PBEsol gives CoRhTiGe in R3m (+1.6% equibiaxial strain in (0001)) (remark: doubtful) a mh* (harmonic average over directions) of 0.473 m0.

r²SCAN+U gives Ra2Ni(OH)6 in P21/c a number of 3d electrons per nickel atom in filled states of 8.2, an occupied Ni 3d band centre relative to the VBM of -2.19 eV, a number of 2p electrons per oxygen atom in filled states of 5.2, an occupied O 2p band centre relative to the VBM of -2.57 eV, a number of 1s electrons per hydrogen atom in filled states of 0.3 and an occupied H 1s band centre relative to the VBM of -5.47 eV.